Formula; Symmetry; System; Theory; Remark; Result
NiCoLaGe2; I-4m2; -; DFT-r2SCAN; -; "average Bader volume of La 20.9 Å^3; average Bader volume of Co 14.0 Å^3; average Bader volume of Ni 14.3 Å^3; average Bader volume of Ge 18.9 Å^3"
ThTlF5; P21/c; -; DFT-r2SCAN; -; E_form -3.77 eV per atom
Ca3Al2O6; I4/mmm; -; Boltzmann equation in r2SCAN+rVV10; -; "coherence fraction κC/(κP + κC) at 300 K from r2SCAN BTE calculations 9.93 %; max/min LTC anisotropy at 300 K (DFT-r2SCAN + BTE) 1.81; minimum over directions of the lattice thermal conductivity (LTC) at 300 K using r²SCAN with a dispersion correction 5.08 W/m·K; mean ratio of phonon line width to phonon frequency at 300 K (DFT-BTE, r2SCAN) 2.42 %; average κL at 300 K (BTE, r2SCAN) 7.81 W/m·K"
Cd4OS3; Pmn21; (110) surface; HSE06, as a correction to r2SCAN+rVV10; about 0.4 eV less on a face of like energy; "surface ionization energy (HSE06) 6.83 eV; surface hybrid-functional (HSE06) electron affinity at the most stable facet 4.99 eV"
YW2MoO8; P2/c; -; r2SCAN+U; -; "E_above_hull 63 meV/atom; crystallographic density Dx 7.66 g/cm³"
InNi9Mn2; P4/mmm; -; DFT-r2SCAN; -; "μ0M 1.00 T; spin polarisation at the Fermi level -29 %"
InPt5Sc4; P4/mmm; (100) surface, Sc4In termination above 5 Pt and, on the other side, 5 Pt termination above Sc4In; DFT-r2SCAN; -; "average surface formation energy 1.85 J/m²; average isotropic surface stress (positive = tensile) 1.4 N/m"
PtCu2Ba2O6; Cm; -; r2SCAN+U; -; "E_above_hull 121 meV/atom; crystallographic density Dx 7.26 g/cm³; energy of formation including the spin-orbit interaction -1.578 eV per atom"